DFT results

Formula; Symmetry; Method; Result
Rb4AuI2Cl; P2/m; r²SCAN; "conventional cell volume 357.2 Å³; number of atoms in the cell 8"
KLiY2Ge2S6; P21/m; GGA-PBEsol; conventional cell volume (48 atoms) 1104 Å³
scandium orthoaluminate; R3c; HSEsol; conventional cell volume (hexagonal axes, 30 atoms) 286.5 Å³
Ir4GeSi; R-3m; GGA-PBEsol; "conventional cell volume (hexagonal axes) 271.6 Å³; number of formula units Z 3"
In2Al; P-3; r²SCAN; "conventional cell volume 826.6 Å³; number of formula units Z 12; volume per atom 22.96 Å³"
MnAl2Si; P63/mmc; rMS-RPBEl; "conventional cell volume 110.3 Å³; number of formula units Z 2"
Cr3Mn5As8; C2/m; r²SCAN; conventional cell volume (32 atoms) 553.3 Å³
AlInGa2O6; P-3m1; GGA-PBE; "conventional cell volume 112.0 Å³; number of formula units Z 1"